* Ag2CuSn (F-43m): r2SCAN meta-GGA average net Bader charge per Ag atom -0.10 e, average net Bader charge per Cu atom 0.01 e, average net Bader charge per Sn atom 0.19 e
* orthorhombic FeB2 (iron boride) (Pnma): r2SCAN meta-GGA E_f -0.14 eV per atom
* AgC2S2O6F6 (P-1): r2SCAN+rVV10 highest lattice vibrational frequency 1304 cm⁻¹, highest zone-center longitudinal optical phonon frequency 1303 cm⁻¹
* skutterudite RhAs3: r2SCAN meta-GGA αs (opaque sample) 54 %, fraction of daylight transmitted by a 10-nm-thick film 20 %, mean imaginary part of the interband dielectric function from 800 to 2500 nm 3.8
* LaYPd (P21/c): r2SCAN meta-GGA n(La 5d) per atom summed over filled states 2.2, lanthanum 5d band centre (filled states only, Fermi level at zero) -1.53 eV, n(La 4f) per atom summed over filled states 0.1, lanthanum 4f band centre (filled states only, Fermi level at zero) -1.69 eV, n(Y 4d) per atom summed over filled states 1.9, yttrium 4d band centre (filled states only, Fermi level at zero) -1.44 eV
* Ca4P2O(001) deposited on BAs(110): r2SCAN+rVV10 interface separation energy 0.47 J/m^2, shortest nearest-neighbour distance across the interface 2.96 Å, interface dipole Δ -1.04 eV
* Sc2WN4 (P21/m): r2SCAN meta-GGA ρ 5.45 g/cm3, cohesive energy per atom 6.38 eV per atom
* orthorhombic Sc2NiAl intermetallic (Pmm2): r2SCAN meta-GGA wavelength at the reflectance minimum 630 nm, minimum reflectance of the dip 45 %